First-principles data

r2SCAN predicts that YFeIr (Imma, No. 74) has an abs. cross section per particle volume (small sphere in water, 400–700 nm) of 13 μm²/μm³ and an abs. cross section per particle volume (small sphere in water, 700–1350 nm) of 5.0 μm²/μm³.
rVV10 gives CaSnCl4 (C2/m, No. 12) (lattice parameters set to CaSnBr4 values) a minimum optical phonon frequency ω_min at the Γ point (imaginary modes negative) of 41.96 1/cm.